With DFT-r2SCAN, we obtain for Zr6Ir2N (P21/c) a states at the Fermi level of 0.73 per eV per atom.